When scandium monosulfide (P6_3/mmc, hexagonal) is calculated with r2SCAN meta-GGA, the ε″ (interband, 3 eV) is 1.6 and the ε″ (interband, 5 eV) is 5.2. We ran r2SCAN+U on Co3(PO4)4 (P2_1/c, monoclinic) and found that its mean Bader charge on cobalt atoms is 1.89 e, its mean Bader charge on phosphorus atoms is 3.89 e and its mean Bader charge on oxygen atoms is -1.33 e. When Pt2ZnSi2 (C2/m) is calculated with HSE06 hybrid DFT, the calculated band-gap energy is 0.00 eV. When Sr2IBr3 (R-3m, rhombohedral) is calculated with r2SCAN+rVV10, the m_e* in the ab plane is 0.61 m_e and the m_e* along c is 0.48 m_e.